K6GaAs3 (P21/m); r2SCAN+rVV10 shifted to the HSE06 gap; calculated onset above band gap: 0.28 eV; onset of direct absorption at 10 per μm: 1.97 eV; direct absorption at 589 nm: 13 per μm; efficiency of an ideal solar cell 0.5 μm thick by direct absorption: 24.3 %
monoclinic LiNbO2F2 (P21/c); r2SCAN; electrons per atom (filled shells, Nb 4d): 2.4; band centre from the valence band top (filled shells, Nb 4d): -3.35 eV; electrons per atom (filled shells, O 2p): 4.8; band centre from the valence band top (filled shells, O 2p): -1.70 eV; electrons per atom (filled shells, F 2p): 5.6; band centre from the valence band top (filled shells, F 2p): -2.80 eV
BaIn2Se4 (Fddd); r2SCAN+rVV10 shifted to the HSE06 gap; calculated onset above band gap: 0.03 eV; onset of direct absorption at 10 per μm: 3.34 eV; direct absorption at 589 nm: 0.00 per μm; efficiency of an ideal solar cell 0.5 μm thick by direct absorption: 8.7 %
trigonal SrMgS2O8 (P-3m1); MACE-MPA-0 (machine-learned potential); formation energy: -2.24 eV/atom
La4RhPt2 (C2/m); r2SCAN; reflectance (450 nm): 44 %; reflectance (550 nm): 46 %; reflectance (633 nm): 47 %; reflectance (650 nm): 48 %
monoclinic rubidium nickel gold oxide (Rb2NiAuO4) (Cm); r2SCAN+U; volume: 20.6 Å³/atom
triclinic yttrium nickel iodide (Y6NiI10) (P-1); r2SCAN+rVV10; elastic constant (C24): -1.4 GPa; elastic constant (C25): -1.3 GPa; elastic constant (C26): -4.6 GPa; elastic constant (C34): -5.4 GPa; elastic constant (C35): -3.1 GPa; elastic constant (C36): 0.0 GPa
Nb5RuIr4 (P4/mmm); r2SCAN; formation energy: -0.49 eV/atom